r²SCAN+rVV10 predicts that YbOBr (P4/nmm) has an electron mass (in the ab plane) of 4.9 m_e.